{"compound": "ilmenite-type ZnGeO3", "space_group": "R-3", "system": "+0.75% [0001]/[1-100] shear strain", "method": "GGA-PBEsol", "energy relative to the unstrained cell [meV/atom]": 0.049, "shear stress [GPa]": 0.221}
{"compound": "AlSiSe3", "space_group": "P-31m", "system": "As at the Se position", "method": "r²SCAN+rVV10 with HSE06 band edges", "transition level above valence band (+1/0) [eV]": 0.72, "transition level below conduction band (+1/0) [eV]": 1.79, "transition level above valence band (0/-1) [eV]": 1.00, "transition level below conduction band (0/-1) [eV]": 1.51}
{"compound": "NH4LiBeF4", "space_group": "Pna21", "system": "holes", "method": "HSE06+SOC", "remark": "The holes are so heavy that they may hop rather than move in bands, which the calculation assumes", "highest power factor over relaxation time (300 K) [×10¹⁰ W/(m K² s)]": 5.4, "highest power factor over relaxation time (600 K) [×10¹⁰ W/(m K² s)]": 5.1, "highest power factor over relaxation time (900 K) [×10¹⁰ W/(m K² s)]": 4.3}
{"compound": "Al4As2O9", "space_group": "Pbam", "system": "at a temperature of 600 K", "method": "r²SCAN", "cubic forces at classical thermal displacements percent of harmonic": 18, "four phonon percent of heat carrying phonons scattering": 6, "tunnelling percent of conductivity": 11}
{"compound": "C10H20Cl2CuN4O10", "space_group": "P-1", "method": "r²SCAN+rVV10", "electron effective mass [m_e]": 22.00}
{"compound": "ScCuAs2", "space_group": "I4/mmm", "method": "r²SCAN", "formation energy [eV/atom]": -0.76}
{"compound": "RaSrCaMoO6", "space_group": "F-43m", "method": "r²SCAN", "energy above hull [meV/atom]": 43, "cohesive energy [eV/atom]": 5.67, "density [g/cm³]": 6.17, "formation energy with spin-orbit coupling [eV/atom]": -2.869}
{"compound": "Sr4Ru6O18Cl", "space_group": "I23", "method": "r²SCAN", "magnetisation [T]": 0.024, "spin polarisation at Fermi level [%]": 12}
{"compound": "Ba3Sc2Cu2O5S2", "space_group": "I4/mmm", "system": "-1.5% [001] uniaxial strain", "method": "r²SCAN+D3(BJ)-ATM", "static dielectric constant": 20.8}
{"compound": "Ti6AuAs2", "space_group": "P-62m", "method": "r²SCAN", "field gradient Vzz (As) [×10²¹ V/m²]": 3.21, "field gradient's asymmetry (As)": 0.00, "quadrupole coupling size (As) [MHz]": 24.2, "highest NQR line (As) [MHz]": 12.1}
{"compound": "dolomite CaMg(CO3)2", "system": "O-site vacancy", "method": "r²SCAN with HSE06 band edges", "emission width at 300 K (electron capture at charge +1) [eV]": 1.08}
{"compound": "RhCu2Al", "space_group": "P4/mmm", "method": "MS2", "volume [Å³/atom]": 12.5}
{"compound": "InPS4", "space_group": "I-4", "system": "Mn at the In position", "method": "r²SCAN with HSE06 band edges", "transition level above valence band (+1/0) [eV]": 0.31, "transition level below conduction band (+1/0) [eV]": 3.19, "transition level above valence band (0/-1) [eV]": 1.19, "transition level below conduction band (0/-1) [eV]": 2.30}
{"compound": "Ni9Ga2Sn", "space_group": "P4/mmm", "method": "r²SCAN", "absorption of a small sphere in water (400 to 700 nm) [μm²/μm³]": 19, "absorption of a small sphere in water (700 to 1350 nm) [μm²/μm³]": 2.8}
{"compound": "NiPt4Zn5", "space_group": "P4/mmm", "method": "r²SCAN", "mean Bader basin volume (Ni) [Å³]": 12.4, "mean Bader basin volume (Pt) [Å³]": 18.1, "mean Bader basin volume (Zn) [Å³]": 10.3}
{"compound": "VTc2O9", "space_group": "Cmc21", "method": "r²SCAN+rVV10", "hole mass (along a) [m_e]": 6.9}
{"compound": "Sc2AlGaN4", "space_group": "Pm", "system": "at p = 20 GPa", "method": "HSE06", "calculated band gap [eV]": 2.82}
{"compound": "C28H28Cl2Sn2", "space_group": "P-1", "method": "r²SCAN+rVV10", "elastic constant (C11) [GPa]": 9.8, "elastic constant (C12) [GPa]": 11.7, "elastic constant (C13) [GPa]": 6.8, "elastic constant (C22) [GPa]": 20.5, "elastic constant (C23) [GPa]": 6.9, "elastic constant (C33) [GPa]": 16.2}
{"compound": "(01-12)-oriented calcite-type GaBO3 surface", "space_group": "R-3c", "system": "terminated by a half layer of BO, with O beneath, from the bulk band edges", "method": "r²SCAN", "surface ionization energy [eV]": 8.97}
{"compound": "Y2AsSe", "space_group": "P4/mmm", "method": "r²SCAN", "interband ε2 (0.5 eV)": 7.4, "interband ε2 (0.75 eV)": 4.3, "interband ε2 (1 eV)": 1.7, "interband ε2 (1.25 eV)": 0.88, "interband ε2 (1.5 eV)": 1.3, "interband ε2 (2 eV)": 2.4}
{"compound": "Tl3In2O5(OH)5", "space_group": "Pmn21", "method": "r²SCAN+rVV10", "magnetic moment [μB/atom]": 0.00}
{"compound": "RbNa2P", "space_group": "Fm-3m", "method": "r²SCAN+rVV10", "formation energy [eV/atom]": -0.38}
{"compound": "Fe6GeSi", "space_group": "P4/mmm", "method": "r²SCAN", "colour CIELAB (L*)": 82, "colour CIELAB (a*)": -2, "colour CIELAB (C*)": 9}
{"compound": "amorphous 56.2Al2O3·28.1SiO2·15.6CaO", "method": "r²SCAN+rVV10", "remark": "a learned potential made the glass", "Cahill-Pohl minimum thermal conductivity at 300 K [W/(m K)]": 1.3, "Cahill-Pohl minimum thermal conductivity at high temperature [W/(m K)]": 1.6, "longitudinal speed of sound [km/s]": 7.22, "transverse speed of sound [km/s]": 3.98}